Simulation summary

We ran r²SCAN on La₂Ag₄Zn₃ in Fmmm and found that its average volume per atom is 20.5 Å3/atom.
When C₃H₁₀CdNO₇P in Cc is calculated with r²SCAN+rVV10, the shortest H–O distance is 0.97 angstrom, the shortest N–H distance is 1.04 angstrom, the shortest H–C distance is 1.09 angstrom, the shortest C–O distance is 1.25 angstrom, the shortest P–O distance is 1.52 angstrom and the shortest Cd–O distance is 2.22 angstrom.